Simulation summary

With r2SCAN, we obtain for Sc5SbAs4 [#87] a color coordinate L* of 71, a color coordinate a* of 1, a CIELAB yellow-blue coordinate b* of 1 and a chroma C* of 1.
Calculations on LaLuFe2O6 [#155] with HSE06 yield a net spin moment of 1.00 μ_B/atom.
Calculations on amorphous Ga37Zn29Sn21Al13 oxide with r2SCAN+rVV10 (remark: a learned potential made the glass) yield a density ρ of 5.35 g/cm^3.
Calculations on Ag4GeTe3 [#9] with r2SCAN+rVV10 yield an effective mass of electrons of 0.69 m₀.
With HSE06, we obtain for CuV(PO4)2 [#11] a highest V on-site moment magnitude within atom-centered spheres of 0.82 μ_B and a highest Cu on-site moment magnitude within atom-centered spheres of 0.77 μ_B.
Calculations on K2BaSnTe4 [I-42m] with r2SCAN+rVV10 yield a formation energy from the elements of -1.16 eV atom⁻¹.
With r2SCAN, we obtain for Y3Ni2Pd [#123] an abs. cross section per particle volume (small sphere in water, 400–700 nm) of 26 μm²/μm³ and an abs. cross section per particle volume (small sphere in water, 700–1350 nm) of 8.0 μm²/μm³.
Calculations on CuGeO3 [#148] (at T = 600 K) with r2SCAN yield a κL along a of 1.6 W m-1 K-1, a κ_lat (b axis) of 1.6 W m-1 K-1 and a LTC along the c-axis of 2.0 W m-1 K-1.
With r2SCAN, we obtain for Y2CuAl3 [#156] an imaginary part of the interband dielectric function at 0.5 eV of 34, an imaginary part of the interband dielectric function at 0.75 eV of 38, an imaginary part of the interband dielectric function at 1 eV of 34, an imaginary part of the interband dielectric function at 1.25 eV of 35, an imaginary part of the interband dielectric function at 1.5 eV of 23 and an imaginary part of the interband dielectric function at 2 eV of 17.
With r2SCAN, we obtain for Sc2TaRh9 [P4/mmm] an optical dielectric constant (real part, 633 nm) of -12 and an ε″(633 nm) of 24.
With mBEEF, we obtain for TaZr2TiN4 [Pmm2] a DOS within ~0.2 eV of EF of 0.363 states/eV per atom.
Calculations on Mn3O2F4 [#136] with r2SCAN+U yield an electron DOS effective mass of 12 m₀, a NC (300 K) of 1.1e+21 per cm³, an energy difference from the first conduction band to the next with the same spin of 0.00 eV, a mh* of 5.0 m₀, a hole density-of-states effective mass of 6.1 m₀ and a valence-band effective DOS at 300 K of 3.7e+20 per cm³.